Formula	Space group	Theory	Absorption of a small sphere in water (400 to 700 nm) [μm²/μm³]	Absorption of a small sphere in water (700 to 1350 nm) [μm²/μm³]
Mg5Pd4Zn4	I4/m, tetragonal	DFT (r2SCAN)	20	2.5
BaZnInSn2	I-4m2, tetragonal	DFT (r2SCAN)	13	4.0
Sc5Mg2Hf	I4/mmm, tetragonal	DFT (r2SCAN)	20	6.5
TaAu3	P-6m2	DFT (r2SCAN)	18	3.3